Simulation summary

[r²SCAN+U] CrTiF6 (chromium titanium fluoride) (space group C2/m): effective DOS N_v (T = 300 K) = 1.6e+21 per cm³, separation of the two highest valence bands in the VBM spin channel = 2.11 eV
[r²SCAN+U+rVV10] Li5CrI8 (lithium chromium iodide) (space group Cmmm): effective DOS N_v (T = 300 K) = 1.5e+20 per cm³, separation of the two highest valence bands in the VBM spin channel = 0.00 eV, magnitude of the VBM offset between spin channels = 0.06 eV
[r²SCAN+U] GaCr(BO3)2 (space group R-3): effective DOS N_v (T = 300 K) = 5.6e+20 per cm³, separation of the two highest valence bands in the VBM spin channel = 0.33 eV, magnitude of the VBM offset between spin channels = 0.79 eV
[r²SCAN+rVV10] Ca3EuBr8 (space group R-3m): effective DOS N_v (T = 300 K) = 4.8e+20 per cm³, separation of the two highest valence bands in the VBM spin channel = 0.00 eV
[r²SCAN+U] ZnFeSnF6 (zinc iron tin fluoride) (space group C2): effective DOS N_v (T = 300 K) = 8.5e+20 per cm³, separation of the two highest valence bands in the VBM spin channel = 0.98 eV, magnitude of the VBM offset between spin channels = 0.80 eV
[r²SCAN+rVV10] Pb2NpS4 (lead neptunium sulfide) (space group Pbam): effective DOS N_v (T = 300 K) = 9.9e+18 per cm³, separation of the two highest valence bands in the VBM spin channel = 0.23 eV, magnitude of the VBM offset between spin channels = 0.36 eV
[DFT (r2SCAN)] Am2O2(CO3) (space group Cmcm): effective DOS N_v (T = 300 K) = 4.6e+20 per cm³, separation of the two highest valence bands in the VBM spin channel = 0.00 eV, magnitude of the VBM offset between spin channels = 2.43 eV